r2SCAN gives tetragonal Y3PSb2 in I4/mmm a unit cell volume of 331.4 Å³ and a number of atoms in the cell of 12.
LDA predicts that tetragonal Au2InSi3 (gold indium silicide) in P-4m2 has a cell volume V of 115.1 Å³ and a number of formula units Z of 1.
r2SCAN gives orthorhombic Sc7Hg2Te2 (scandium mercury telluride) in Imm2 a volume of the unit cell (22 atoms) of 525.1 Å³ and a volume per atom of 23.87 Å³.
HSEsol predicts that cubic Ru-Cu-Zn-Sn compound RuCuZnSn in F-43m has a unit cell volume of 232.3 Å³ and a number of atoms in the cell of 16.
OFR2 gives cubic Ag-Sn-Bi compound AgSnBi in F-43m a volume of the conventional unit cell of 319.1 Å³, a number of formula units Z of 4 and a volume per atom of 26.59 Å³.
HSE06 gives orthorhombic Ca2SnO4 (calcium orthostannate) in Pbca a volume of the conventional unit cell of 378.6 Å³, a number of atoms in the cell of 28 and a volume per atom of 13.52 Å³.
r2SCAN+rVV10 predicts that CdTeI6 in R3 has a conventional cell volume (hexagonal axes) of 947.8 Å³ and a number of formula units Z of 3.
r2SCAN predicts that monoclinic InNiO2 (indium nickel oxide) in C2/m has a conventional cell volume (Z = 2) of 97.10 Å³.
PBEsol predicts that TaNb2C2 in R-3m has a cell volume (hexagonal axes, 15 atoms) of 189.7 Å³.
LDA predicts that orthorhombic YSc4GaN6 (yttrium scandium gallium nitride) in Pmmm has a volume of the unit cell of 134.3 Å³, a number of atoms in the cell of 12 and a volume per atom of 11.19 Å³.
vdW-DF-cx gives orthorhombic BiPS4 (bismuth thiophosphate) in Ibca a unit cell volume of 2233 Å³ and a number of formula units Z of 16.
PET-OMat-S (machine-learned potential) predicts that Co2Ni4Cu3Pt in C2 has a unit cell volume (Z = 2) of 232.4 Å³.